Formula, Symmetry, Theory, Result
TiTa7, Pm-3, DFT-r2SCAN, volume of the conventional unit cell (Z = 1) 145.9 Å³
InAlSeTe, "P3m1, no. 156", rev-vdW-DF2, volume of the conventional unit cell 243.8 Å³; number of formula units Z 2; volume per atom 30.47 Å³
Co₅Pt₂Ni, "R3m, no. 160", DFT-PBEsol, "volume of the conventional unit cell (hexagonal axes, Z = 3) 285.9 Å³; volume per atom 11.91 Å³"
Sr₂RuAlS₆, "Fm-3m, no. 225", DFT-r2SCAN, volume of the conventional unit cell 832.7 Å³; number of formula units Z 4; volume per atom 20.82 Å³
AgCdBi, "C2/m, no. 12", N12, volume of the conventional unit cell 296.3 Å³; number of formula units Z 4; volume per atom 24.69 Å³
Ga₂Al₂SnO₈, "C2/m, no. 12", DFT-PBE, volume of the conventional unit cell (26 atoms) 295.3 Å³
Sr2ZrSnO6, I4/m, MACE-MPA-0 (machine-learned potential), volume of the conventional unit cell (Z = 2) 280.7 Å³
Cs₂MgI₃Cl, "Immm, no. 71", DFT-PBEsol, volume of the conventional unit cell (14 atoms) 561.8 Å³; volume per atom 40.13 Å³